According to r2SCAN, L12 ZrPt3 (space group Pm-3m) (+0.75% biaxial strain in the (001) plane) has a density of states within about 0.2 eV of the Fermi energy of 0.149 states/eV per atom, a strain-induced change in total energy of 1.994 meV atom⁻¹ and an average of the two in-plane principal stresses (tension taken as positive) of 2.584 GPa.

At the r2SCAN+rVV10 level, tetragonal Cu2Ni3Co(110) (space group P4mm, tetragonal) (3.5 Å film) shows a density of states within about 0.2 eV of the Fermi energy of 0.919 states/eV per atom and a largest single-site spin moment (m_max) of 2.082 μ_B.

At the r2SCAN+SOC level, tetragonal NbTiSi2As2 (space group P4mm, tetragonal) shows a density of states within about 0.2 eV of the Fermi energy of 0.294 states/eV per atom.

At the SCAN+rVV10 level, La2YSn (space group P4/mmm) shows a density of states within about 0.2 eV of the Fermi energy of 1.159 states/eV per atom and an average band velocity magnitude at EF of 3.254 10⁵ m/s.

According to r2SCAN, tetragonal Ga2CuLaMg(100) (space group I-4m2, tetragonal) (4.3 Å film) has a density of states within about 0.2 eV of the Fermi energy of 0.768 states/eV per atom.

At the HSE06 level, W2B (space group I4/mcm) shows a density of states within about 0.2 eV of the Fermi energy of 0.424 states/eV per atom.

According to AM05, tetragonal Ga5FeHf (space group P4/mmm, tetragonal) (-3.6% uniaxial strain along [100], other dimensions held) has a density of states within about 0.2 eV of the Fermi energy of 0.348 states/eV per atom.

According to r2SCAN, hcp zinc (space group P63/mmc, hexagonal) (started as hcp) has a density of states within about 0.2 eV of the Fermi energy of 0.173 states/eV per atom, an average band velocity magnitude at EF of 15.17 10⁵ m/s, an isotropically averaged Drude plasma energy of 9.239 eV, an in-plane Drude plasma frequency of 8.525 eV, a Drude plasma energy ħω_p along the c axis of 10.52 eV and a ρ0λ averaged over transport directions of 9.483 10⁻¹⁶ Ω m². When it is measured, the plasma energy is 10 eV and the plasma energy is 10.01 eV.

At the vdW-DF-cx level, monoclinic PtTaSe3Te (space group Cm, monoclinic) (-2.4% biaxial strain in the (100) plane) (remark: doubtful: the average over energy may be far from the value at the Fermi level itself, and can even change the other way) shows a density of states within about 0.2 eV of the Fermi energy of 0.583 states/eV per atom.

According to r2SCAN, trigonal VZrHfN3 (space group P3m1, trigonal) (remark: not the ground state; doubtful) has a density of states within about 0.2 eV of the Fermi energy of 0.504 states/eV per atom, an isotropically averaged Drude plasma energy of 5.510 eV, an in-plane Drude plasma frequency of 5.561 eV, a Drude plasma energy ħω_p along the c axis of 5.407 eV, a ρ0λ averaged over transport directions of 8.741 10⁻¹⁶ Ω m² and a product of resistivity and electron mean free path in the ab plane of 7.829 10⁻¹⁶ Ω m².

At the r2SCAN+rVV10 level, tetragonal AuPd2Sc3 (space group P4/mmm, tetragonal) shows a density of states within about 0.2 eV of the Fermi energy of 0.642 states/eV per atom.

According to r2SCAN, tetragonal RuBaAs (space group P4/nmm, tetragonal) (+2% biaxial strain in the (001) plane) has a density of states within about 0.2 eV of the Fermi energy of 0.603 states/eV per atom, a strain-induced change in total energy of 8.995 meV atom⁻¹ and an average of the two in-plane principal stresses (tension taken as positive) of 2.453 GPa.